Simulation summary

NiGe(101)/Ge(111), H interstitial at the interface, 2D concentration of 1.79×10¹⁴ atoms per cm² by r2SCAN meta-GGA (remark: the Fermi level reaches a band edge; an idealized interface; this method failed its lab check) -> electron Schottky barrier height 0.36 eV, Schottky barrier height for holes 0.00 eV
1L WSSe (Se side down) in contact with AuAl<sub>2</sub>(111) by r2SCAN+rVV10 with HSE06 band edges (remark: this method failed a lab check: a barrier's change between two contacts, against spectra) -> Schottky barrier to the conduction band 0.855 eV, Schottky barrier to the valence band 1.075 eV
cubic ZrRu(110) on top of orthorhombic Ta<sub>3</sub>N<sub>5</sub>(001) by r2SCAN+rVV10 with HSE06 band edges (remark: this method failed a lab check: a barrier's change between two metals on one substrate) -> Schottky barrier to the conduction band -0.0732 eV, Schottky barrier to the valence band 2.31 eV
1L GaSe in contact with RhTe<sub>2</sub> by r2SCAN+rVV10 with HSE06 band edges (remark: this method failed a lab check: a barrier's change between two contacts, against spectra) -> Schottky barrier to the conduction band 1.462 eV, Schottky barrier to the valence band 1.526 eV
orthorhombic Cu<sub>2</sub>SnTe<sub>3</sub>(010) on top of tetragonal MnO<sub>2</sub>(110) by r2SCAN+rVV10 with HSE06 band edges (remark: this method failed a lab check: a barrier's change between two metals on one substrate) -> Schottky barrier to the conduction band 0.39 eV, Schottky barrier to the valence band 1.38 eV
tetragonal MnPt(101) on top of tetragonal GeO<sub>2</sub>(100) by r2SCAN+rVV10 with HSE06 band edges (remark: this method failed a lab check: a barrier's change between two metals on one substrate) -> Schottky barrier to the conduction band 1.18 eV, Schottky barrier to the valence band 2.57 eV
tetragonal TaP(103) on top of monoclinic HfS<sub>3</sub>(001) by r2SCAN+rVV10 with HSE06 band edges (remark: this method failed a lab check: a barrier's change between two metals on one substrate) -> Schottky barrier to the conduction band 0.37 eV, Schottky barrier to the valence band 1.56 eV
In–c-BN(001) interface by r2SCAN with HSE06 band edges (remark: this method failed its lab check) -> Schottky barrier to the conduction band 3.18 eV, Schottky barrier to the valence band 2.60 eV